Computed values

| Crystal | Space group | Theory | Result |
|---|---|---|---|
| Ni2Te3 | R-3m | r²SCAN+rVV10 | mean Bader charge (Ni) 0.03 e; mean Bader charge (Te) -0.02 e |
| Y4ZrP5 | I4/mmm | r2SCAN meta-GGA | mean Bader charge (Y) 1.83 e; mean Bader charge (Zr) 1.86 e; mean Bader charge (P) -1.83 e |
| La5Sn2 | C2/c | r2SCAN meta-GGA | mean Bader charge (La) 0.74 e; mean Bader charge (Sn) -1.85 e |
| NiTi2Te4 | C2/m | r2SCAN meta-GGA | mean Bader charge (Ni) 0.24 e; mean Bader charge (Ti) 1.43 e; mean Bader charge (Te) -0.78 e |
| KMnPO3F3 | P21/c | r²SCAN+U | mean Bader charge (K) 0.91 e; mean Bader charge (Mn) 2.01 e; mean Bader charge (P) 3.89 e; mean Bader charge (O) -1.50 e; mean Bader charge (F) -0.77 e |
| LaMg6In4 | P-6m2 | r2SCAN meta-GGA | mean Bader charge (La) 1.38 e; mean Bader charge (Mg) 1.40 e; mean Bader charge (In) -2.45 e |
| AcIrSbO | P4/nmm | r2SCAN meta-GGA | mean Bader charge (Ac) 2.11 e; mean Bader charge (Ir) -0.75 e; mean Bader charge (Sb) 0.09 e; mean Bader charge (O) -1.45 e |
| Y6Al2SiS14 | P3 | r2SCAN meta-GGA | mean Bader charge (Y) 2.06 e; mean Bader charge (Al) 2.36 e; mean Bader charge (Si) 2.72 e; mean Bader charge (S) -1.41 e |